DFT results

lead aluminum zirconium oxide PbAl2ZrO6 (space group P-3m1) by r2SCAN meta-GGA -> mean electron effective mass 1.56 m_e
amorphous Ta2O5-ZrO2-Al2O3 (molar ratio 33.1:49.6:17.3) by r²SCAN+rVV10 (remark: a learned potential made the glass; this method failed its lab check; its conductivities tend to be low) -> Allen-Feldman thermal conductivity (600 K) 0.982 W/(m K)
Cm2Tc2O7 (space group Fd-3m) by r²SCAN shifted to the HSE06 gap -> refractive index at long wavelengths 2.38, electronic permittivity 5.69, refractive index at 589 nm 2.51, Abbe number 13, onset of direct absorption at 1 per μm 3.00 eV, theoretical onset above band gap 0.23 eV
AcCuOTe (space group P4/nmm), +2% biaxial strain in the (001) plane, other dimensions held by r2SCAN meta-GGA -> theoretical smallest direct gap 1.475 eV
amorphous Bi64Ba36 oxide by r²SCAN+rVV10 (remark: a learned potential made the glass; this method failed its lab check; its conductivities tend to be low) -> Allen-Feldman thermal conductivity (100 K) 0.259 W/(m K), Allen-Feldman thermal conductivity (150 K) 0.320 W/(m K), Allen-Feldman thermal conductivity (200 K) 0.361 W/(m K), Allen-Feldman thermal conductivity (250 K) 0.388 W/(m K), Allen-Feldman thermal conductivity (400 K) 0.429 W/(m K), Allen-Feldman thermal conductivity (500 K) 0.440 W/(m K)
Pca21 HfO2(210) on Pna21 ZnGeN2(010) by r²SCAN+rVV10 -> work of separation 1.95 J/m², shortest distance across 1.81 Å, interface dipole -0.484 eV
C12H24Br2N6S3Zn (space group R3) by r²SCAN+rVV10 -> energy above hull 180 meV/atom, cohesive energy 4.17 eV/atom, density 1.85 g/cm³
C3GeSnZr3 (space group Amm2) by DFT (PBEsol) (remark: without LO-TO splitting) -> highest zone-center phonon frequency 573 cm-1
MnHf4S8 (space group R-3m) by r2SCAN meta-GGA -> field gradient Vzz (Mn) 0.55 ×10²¹ V/m², field gradient's asymmetry (Mn) 0.65, quadrupole coupling size (Mn) 4.36 MHz, highest NQR line (Mn) 1.22 MHz
lead selenide PbSe3 (space group Pnma) by r²SCAN+rVV10 -> field gradient's asymmetry (Pb) 0.93
calcium copper antimonide CaCuSb (space group P-6m2) by r2SCAN meta-GGA -> permittivity at 633 nm (ε1) 22, permittivity at 633 nm (ε2) 16
Hf6IrBi2 (space group P-62m) by r2SCAN meta-GGA -> unscreened plasma energy of free electrons 3.47 eV, least unscreened plasma energy over polarisations 1.86 eV, lowest plasmon 17.88 eV, sunlight absorbed by an opaque piece 45 %, daylight through a 10 nm film 21 %, width of hyperbolic range 0.00 eV
GeO5Sr3 (space group P4/ncc), valence-band holes by r²SCAN + SOC -> Seebeck coefficient at 600 K (doping 1e+18 per cm³) 854 μV/K, Seebeck coefficient at 600 K (doping 1e+19 per cm³) 656 μV/K, Seebeck coefficient at 600 K (doping 1e+20 per cm³) 457 μV/K, Seebeck coefficient at 600 K (doping 1e+21 per cm³) 257 μV/K
Na2Ti(OH)6 (space group R-3) by r²SCAN+rVV10 -> distance to the next valence band 0.00 eV
thallium manganese indium bromide TlMn2InBr8 (space group C2/m) by r²SCAN+U+rVV10 -> energy above hull 95 meV/atom, density 4.66 g/cm³, formation energy with spin-orbit coupling -1.020 eV/atom
TaRuCo intermetallic (space group P63/mmc), at a pressure of 9 GPa by PET-OMat-S (machine-learned potential) -> lowest optical phonon at the zone centre (negative if imaginary) 91.72 cm⁻¹